Simulation summary

| Crystal | Symmetry | System | Method | Remark | Result |
|---|---|---|---|---|---|
| AlInO2 | No. 107 | [110] axis strained uniaxially by +1% | r2SCAN+D4 | - | lowest optical-branch frequency at the BZ center (negative for an imaginary mode) 206.1 1/cm; average high-frequency dielectric constant 4.437; mean long-wavelength refractive index 2.106 |
| AlO6PtTa | No. 102 | electrons in the conduction band | HSE06 + SOC | - | S (300 K, doping 1e+18 cm⁻³) -430 μV/K; S (300 K, doping 1e+19 cm⁻³) -238 μV/K; S (300 K, doping 1e+20 cm⁻³) -87 μV/K; S (300 K, doping 1e+21 cm⁻³) -77 μV/K |
| AlF6InSr | No. 149 | - | r²SCAN | - | ρ_calc 3.615 g/cc; mean nearest-neighbour (NN) spacing 1.992 Å; cell length a 5.848 Å; c-axis lattice parameter 5.325 Å; average nearest-neighbor distance at the 6-coordinate Sr site 2.414 Å |
| HfV5W2 | No. 139 | - | HSE | - | calculated electronic band gap 0.00 eV |
| NdFeTe3 | P4/nmm | - | HSE06+D3 | 4f moments left out | largest local moment 3.43 μB; saturation magnetic polarisation J_s 0.01 T; energy of the lowest non-ferromagnetic order relative to the ferromagnetic state -116 meV per magnetic atom |
| cubic Laves phase LaRh2 | - | - | r²SCAN | - | critical temperature for superconductivity with Coulomb parameter μ* = 0.10 0.00 K; critical temperature for superconductivity with Coulomb parameter μ* = 0.16 0.00 K |
| KC6O3NH2Cl2 | No. 2 | - | r2SCAN + SOC | - | thermopower S (undoped, best-conducting direction, 900 K) 854 μV/K; Seebeck coefficient α without doping (second most conductive axis, T = 900 K) 731 μV/K; zero-doping Seebeck coefficient at 900 K in the third most conductive principal direction -639 μV/K |
| ZnInF5·7H2O | P-1 | - | r2SCAN+rVV10 | - | calculated electronic band gap 4.81 eV |